Q: What does r2SCAN+U give for crednerite CuMnO2 (at 600 K)?
A: The lattice thermal conductivity (a) is 4.5 W/(m K), the lattice thermal conductivity (b) is 11 W/(m K) and the lattice thermal conductivity (c) is 13 W/(m K).

Task: estimate the r2SCAN+SOC result for electrons in SrBiBS4 (space group C2/m).
Answer: Seebeck coefficient at 900 K (doping 1e+18 per cm³) -729 μV/K, Seebeck coefficient at 900 K (doping 1e+19 per cm³) -531 μV/K, Seebeck coefficient at 900 K (doping 1e+20 per cm³) -333 μV/K and Seebeck coefficient at 900 K (doping 1e+21 per cm³) -140 μV/K

Q: What does r²SCAN give for rhodium(IV) fluoride (space group #43) (at 300 K)?
A: The median free path (heat carriers) is 36 nm, the median speed (heat carriers) is 2.3 km/s and the median lifetime (heat carriers) is 13 ps.

Q: What does r2SCAN+SOC give for AuCu2 (space group #139)?
A: The density of states within about 0.2 eV of the Fermi level is 0.301 states/eV per atom and the mean Fermi velocity is 10.07 10⁵ m/s.

Task: estimate the r²SCAN result for ZrZn12 (space group #139).
Answer: elastic constant (C11) 217 GPa, elastic constant (C12) 41.7 GPa, elastic constant (C13) 76.1 GPa, elastic constant (C33) 144 GPa, elastic constant (C44) 72.4 GPa and elastic constant (C66) 50.6 GPa

Q: What does r2SCAN+rVV10 give for RbGdSe4 (space group P4/nbm)?
A: The energy above hull is 0.0 meV/atom, the cohesive energy is 4.01 eV/atom and the density is 5.51 g/cm³.

Q: What does r2SCAN+DMFT at 600 K with no U on the anions and a fixed double counting, paramagnetic, with an assumed rate for phonons give for Mg2MnAu3Sb3 (space group #44) (double counting: fixed, bands: r2scan, kelvin: 600) (remark: sensitive to the assumed scattering)?
A: The paramagnet's Seebeck coefficient at 600 K by DMFT is 65 μV/K.

Q: What does r2SCAN+rVV10 give for CaLa2SnO (space group P4/mmm)?
A: The states at the Fermi level is 0.74 per eV per atom.

Q: What does r²SCAN give for a-Si0.92B0.08OxNy (N/(N+O) = 0.89) (remark: a learned potential made the glass)?
A: The static dielectric constant is 8.001.

Task: estimate the r²SCAN result for Lu2CoAl3(10-11) surface (space group #194) (terminated by a half-occupied layer of Lu, with 2 Al beneath and, on the other side, terminated by a half-occupied layer of Lu, with Lu and Al beneath).
Answer: mean surface energy 1.66 J/m² and mean tensile surface stress averaged over directions 1.4 N/m

Q: What does r²SCAN give for PdTeO4 (space group #14)?
A: The distance to the next valence band of its spin is 0.00 eV.

Q: What does r²SCAN give for SrCu2O3 (space group #65)?
A: The mean field temperature is 478 K and the Curie Weiss temperature is -316 K.

Task: estimate the r2SCAN+rVV10 result for CsRb2Ag3Sb2 (space group #166).
Answer: formation energy -0.4 eV/atom

Task: estimate the r2SCAN with HSE06 band edges result for a vacant Ti site (VTi) in TiSn3O8 (space group #71) (in the growth that favours it most) (remark: further charges may be stable).
Answer: formation energy with Fermi level at valence band top (charge -4) 15.69 eV

Q: What does v2-sregTM give for TaCo2In (space group #225)?
A: The density of states within about 0.4 eV of the Fermi level is 0.264 states/eV per atom, the spin polarisation near the Fermi level is 76.21 % and the largest spin moment on one atom is 1.090 μB.

Task: estimate the r²SCAN result for Sc2Fe2CoAl (space group #12) (+2% biaxial strain in the (100) plane).
Answer: density of states within about 0.2 eV of the Fermi level 0.629 states/eV per atom, spin polarisation near the Fermi level -9.56 % and largest spin moment on one atom 2.223 μB

Task: estimate the PBEsol result for FrKLiAuTe2 (space group #156).
Answer: calculated band gap 0.0 eV

Q: What does r2SCAN+rVV10 give for KCuSnTe3 (space group P21/m)?
A: The electrons per atom (filled shells, Sn 5p) is 2.2, the electrons per atom (filled shells, Te 5s) is 1.8, the band centre from the Fermi level (filled shells, Te 5s) is -11.13 eV, the electrons per atom (filled shells, Te 5p) is 4.6 and the band centre from the Fermi level (filled shells, Te 5p) is -2.51 eV.

Task: estimate the r2SCAN+SOC result for holes in strontium metatantalate (space group #123).
Answer: Seebeck coefficient at 300 K (doping 1e+18 per cm³) 709 μV/K, Seebeck coefficient at 300 K (doping 1e+19 per cm³) 511 μV/K, Seebeck coefficient at 300 K (doping 1e+20 per cm³) 315 μV/K and Seebeck coefficient at 300 K (doping 1e+21 per cm³) 132 μV/K

Task: estimate the AMSET (on r2SCAN's bands) result for CaSiTeO6 (space group P312) (wavelength: 193, thickness: 2000, diameter: 80, bias: 5, gap: HSE06, bands: semilocal).
Answer: mobility of electrons in the photodiode 46.7 cm²/(V s) and mobility of holes in the photodiode 1.9 cm²/(V s)

Q: What does r²SCAN give for HfZr5N4 (space group #12)?
A: The elastic constant (C44) is 70.5 GPa, the elastic constant (C55) is 88.1 GPa, the elastic constant (C66) is 124 GPa, the elastic constant (C15) is -26.5 GPa, the elastic constant (C25) is 20.3 GPa and the elastic constant (C35) is 22.4 GPa.

Q: What does r2SCAN with HSE06 band edges give for a S-on-O substitution (SO) in SbP5O14 (space group #62) (site 8d at 0.01 0.63 0.16) (remark: further charges may be stable)?
A: The zero phonon line (electron capture at charge +1) is 4.48 eV, the relaxation energy (electron capture at charge +1) is 1.36 eV, the mean phonon energy (electron capture at charge +1) is 82 meV, the classical barrier to nonradiative capture (electron capture at charge +1) is 1.78 eV, the emission peak if radiative (electron capture at charge +1) is 3.12 eV and the emission width at 300 K (electron capture at charge +1) is 0.82 eV.

Q: What does r2SCAN with HSE06 band edges give for a vacant H site (VH) in potassium tetrahydrogallate (space group #62) (site 8d at 0.08 0.02 0.82, in equilibrium with the phases into which the crystal would decompose) (remark: further charges may be stable)?
A: The formation energy with Fermi level in mid gap is 0.43 eV.

Q: What does r2SCAN+rVV10 give for a-Hf0.53Si0.47O2 (remark: a learned potential made the glass)?
A: The harmonic heat capacity (100 K) is 0.146 J/(g K), the harmonic heat capacity (150 K) is 0.219 J/(g K), the harmonic heat capacity (200 K) is 0.279 J/(g K), the harmonic heat capacity (250 K) is 0.326 J/(g K), the harmonic heat capacity (300 K) is 0.363 J/(g K) and the harmonic heat capacity (400 K) is 0.416 J/(g K).